Ge–Si–Te glass (38 at.% Ge, 27 at.% Si and 35 at.% Te) by r2SCAN+rVV10 (remark: a learned potential made the glass) => mass density 4.70 g/cm3
La₄Ir₂Cu in C2/m by r2SCAN => average Bader volume of La 28.9 Å^3, average Bader volume of Ir 32.1 Å^3, average Bader volume of Cu 23.3 Å^3
LaUO₄ in R3̄m by r2SCAN+U => basal-plane hole effective mass 3.1 mₑ
Y8SbAs3Te4 in R-3m by r2SCAN+rVV10 => interband ε2 at 0.5 eV 11, interband ε2 at 0.75 eV 4.3, interband ε2 at 1 eV 5.5, interband ε2 at 1.25 eV 5.8, interband ε2 at 1.5 eV 3.3, interband ε2 at 2 eV 4.4
CaLa2VO6 in R-3 by r2SCAN+rVV10 => total magnetic moment per atom 0.10 μB per atom
K₂SCl₄ in I4/mmm by SevenNet-l3i5 (machine-learned potential) (remark: without LO-TO splitting) => highest phonon wavenumber at q = 0 (without LO–TO splitting) 304 1/cm
ZrAuAl in P6̄m2 by rev-vdW-DF2 => frequency of the lowest Γ-point optical mode (negative values denote imaginary frequencies) 97.57 1/cm
Cs₂TeSe₄ in C2/m by r2SCAN+rVV10 => B/G ratio 1.95, vl 2.57 km s⁻¹, speed of sound (transverse waves) 1.42 km s⁻¹, mean sound velocity vm 1.58 km s⁻¹, characteristic Debye temperature Θ 143 K, minimum lattice thermal conductivity κ_min 0.28 W/mK
Hg₂SnSe₄ in I4̄ by r2SCAN+rVV10 => electron effective mass 0.09 mₑ
La₂NiPd₃Ge₄ in P4̄m2 by r2SCAN => interband ε2 at 3 eV 8.2, interband ε2 at 5 eV 7.6
HfNiCu₄ in F4̄3m by r2SCAN => bulk modulus K 172 GPa
Rb₂BeO₂ in P2₁/c by r2SCAN => electron effective mass 0.43 mₑ
Ag₂CuAlTe₄ in I4̄ by r2SCAN+rVV10 => volume per atom 28.8 A^3/atom
W₂MnB₂ in P4/mbm, double counting: fixed, kelvin: 600, wavelength: 633 by r2SCAN+DMFT at 600 K with a fixed double counting => Eg from paramagnetic DMFT optics 0.0 eV, DMFT reflectance at 633 nm 57 %
SrB12H12 in P31c by r2SCAN => main Raman peak position 2609 1/cm, percentage contribution of the strongest mode to the total integrated Raman intensity 24, Raman scattering efficiency S of the strongest mode 250 ×10⁻⁹ per cm per sr, Raman scattering efficiency dS/dΩ summed over all modes 1000 ×10⁻⁹ per cm per sr, average ion-clamped dielectric constant 2.95
Mn₃Ir in P4/mmm by r2SCAN+SOC => magneto-crystalline anisotropy energy density K_MCA 13.8 MJ/m³, magnetocrystalline anisotropy energy 1.6 meV per magnetic atom, anisotropy field 45 T, magnetic hardness parameter κ 5.37, upper limit of the energy product 120 kJ/m³, total spin magnetisation (μ₀M_spin) 0.78 T